First-principles data

Calculations on monoclinic PtSnHfSe6 (Cm) with r²SCAN+D3(BJ) yield a formation energy of -0.78 eV/atom.
Calculations on rhombohedral Zn2PdBa (R-3m) with MACE-MPA-0 (machine-learned potential) yield a formation energy of -0.43 eV/atom.
Calculations on C13H15NO4 (P-1) with r²SCAN+rVV10 yield a formation energy of -0.20 eV/atom.
Calculations on monoclinic Ag3Ca2BaO6 (C2/m) with r²SCAN yield a formation energy of -1.61 eV/atom.
With HSE, we obtain for tetragonal Au2In3P5 (P4/mmm) (remark: doubtful: it includes the strain energy of another functional's geometry) a formation energy of 0.22 eV/atom.
Calculations on monoclinic AsTeO5 (C2/c) with r²SCAN yield a formation energy of -1.02 eV/atom.
Calculations on orthorhombic Al5Rh2Y (Immm) with r²SCAN yield a formation energy of -0.79 eV/atom.
In experiments on PuNaCs2Cl6 (Fm-3m), the formation enthalpy is -2294.2 kJ/mol (single crystal, 298.15 K). Calculations on tetragonal PuNaCs2Cl6 (I4/m) with r²SCAN+rVV10 yield a formation energy of -2.42 eV/atom.